Formula & Symmetry & Theory & Result & observed \\
\hline
La$_{2}$Rh$_{3}$Ge & No. 166 & r2SCAN & modulus of rigidity 35.8 GPa; Young's modulus 98.3 GPa; ν 0.37; density 9.61 g cm⁻³; bulk modulus under hydrostatic loading 126 GPa; universal anisotropy index A^U 3.5 & - \\
Y$_{2}$Rh$_{2}$Zn$_{3}$ & No. 12 & r2SCAN & modulus of rigidity 37.8 GPa; Young's modulus 101 GPa; ν 0.33; density 7.53 g cm⁻³; bulk modulus under hydrostatic loading 98.3 GPa; universal anisotropy index A^U 1.4 & - \\
Li2Al2VO5 & R3m & r2SCAN+U & modulus of rigidity 85 GPa; Young's modulus 213 GPa & - \\
copper sulfate (CuSO$_{4}$) & No. 62 & r2SCAN & modulus of rigidity 36.3 GPa; Young's modulus 92.9 GPa; ν 0.28; density 3.89 g cm⁻³; bulk modulus under hydrostatic loading 66.0 GPa; universal anisotropy index A^U 0.50 & density = 3.89 g/cm³ (chalcocyanite, calculated from the cell, X-ray cell) \\
ZrCuGeSb & No. 129 & r2SCAN & modulus of rigidity 53.6 GPa; Young's modulus 138 GPa; ν 0.28; density 7.71 g cm⁻³; bulk modulus under hydrostatic loading 104 GPa; universal anisotropy index A^U 0.47 & - \\
La3Ti2O4N3 & I-4m2 & r2SCAN & modulus of rigidity 96.3 GPa; Young's modulus 246 GPa; ν 0.28; density 6.42 g cm⁻³; bulk modulus under hydrostatic loading 185 GPa; universal anisotropy index A^U 0.07 & - \\
BaAu$_{2}$ZnGa & No. 119 & r2SCAN & modulus of rigidity 13.5 GPa; Young's modulus 37.9 GPa; ν 0.40; density 9.62 g cm⁻³; bulk modulus under hydrostatic loading 63.9 GPa; universal anisotropy index A^U 3.9 & - \\
CrIrO$_{4}$ & No. 65 & r2SCAN & modulus of rigidity 115 GPa; Young's modulus 299 GPa & - \\